Simulation summary

Zn2P2S6 in C2/m by r2SCAN+rVV10 -> stiffness coefficient c11 128 GPa, stiffness coefficient c12 40.8 GPa, stiffness coefficient c13 7.1 GPa, stiffness coefficient c22 129 GPa, stiffness coefficient c23 5.8 GPa, stiffness coefficient c33 36.1 GPa
C7H5NO5Sr in #2 by r2SCAN+rVV10 -> stiffness coefficient c45 -8.2 GPa, stiffness coefficient c46 4.1 GPa, stiffness coefficient c56 -2.8 GPa
CaMg3Ag4 in P4/mmm by r2SCAN -> stiffness coefficient c11 106 GPa, stiffness coefficient c12 21.9 GPa, stiffness coefficient c13 47.6 GPa, stiffness coefficient c33 81.9 GPa, stiffness coefficient c44 32.6 GPa, stiffness coefficient c66 12.7 GPa
MgAl2Te3Se in #1 by r2SCAN+rVV10 -> stiffness coefficient c45 -0.4 GPa, stiffness coefficient c46 -0.1 GPa, stiffness coefficient c56 0.8 GPa
ScHfPd2Al4 in #38 by r2SCAN -> stiffness coefficient c11 179 GPa, stiffness coefficient c12 106 GPa, stiffness coefficient c13 80.6 GPa, stiffness coefficient c22 232 GPa, stiffness coefficient c23 67.1 GPa, stiffness coefficient c33 245 GPa
ordered PdSn0.5Ge0.5 in #31 by r2SCAN -> stiffness coefficient c11 134 GPa, stiffness coefficient c12 120 GPa, stiffness coefficient c13 107 GPa, stiffness coefficient c22 168 GPa, stiffness coefficient c23 96.7 GPa, stiffness coefficient c33 161 GPa
Cu2Au3Ge in P4/mmm by r2SCAN (remark: elastically unstable) -> stiffness coefficient c11 152 GPa, stiffness coefficient c12 120 GPa, stiffness coefficient c13 123 GPa, stiffness coefficient c33 127 GPa, stiffness coefficient c44 -11.0 GPa, stiffness coefficient c66 32.2 GPa
Ba3ZnNb2O9 in P-3m1 by r2SCAN -> stiffness coefficient c11 260 GPa, stiffness coefficient c12 98.4 GPa, stiffness coefficient c13 84.3 GPa, stiffness coefficient c33 278 GPa, stiffness coefficient c44 60.2 GPa, stiffness coefficient c14 20.0 GPa